{"compound": "rhombohedral AgMo", "space_group": "R-3m", "method": "WC", "remark": "doubtful: it includes the strain energy of another functional's geometry", "ΔE (vs. Pmma phase) [meV/atom]": 11.18}